{"compound": "tetragonal LuFe2P2", "space_group": "I4/mmm, No. 139", "method": "r²SCAN", "volume of the conventional unit cell (10 atoms) [Å³]": 131.4}
{"compound": "GeSiCSn", "space_group": "Pmn21", "method": "PBEsol+D3(BJ)", "volume of the conventional unit cell [Å³]": 142.4, "number of formula units Z": 2, "volume per atom [Å³]": 17.80}
{"compound": "rucklidgeite (PbBi2Te4)", "method": "rev-vdW-DF2", "volume of the conventional unit cell (hexagonal axes, 21 atoms) [Å³]": 728.6}
{"compound": "Y3CrPt12", "space_group": "P4/mmm", "method": "r²SCAN", "volume of the conventional unit cell (16 atoms) [Å³]": 266.1, "volume per atom [Å³]": 16.63}
{"compound": "monoclinic HfZrS4", "space_group": "P2/m, No. 10", "method": "rVV10", "volume of the conventional unit cell [Å³]": 278.0, "number of atoms in the cell": 12, "volume per atom [Å³]": 23.16}
{"compound": "tetragonal CTe2", "space_group": "P42/mnm, No. 136", "method": "r²SCAN+D3(BJ)", "volume of the conventional unit cell (6 atoms) [Å³]": 218.3, "volume per atom [Å³]": 36.38}
{"compound": "monoclinic BeZn3SeTe3", "space_group": "Cm, No. 8", "method": "r²SCAN", "volume of the conventional unit cell [Å³]": 409.2, "number of formula units Z": 2}
{"compound": "orthorhombic MgZn2SSe2", "space_group": "Cmc21, No. 36", "method": "PBEsol", "volume of the conventional unit cell (Z = 4) [Å³]": 539.0}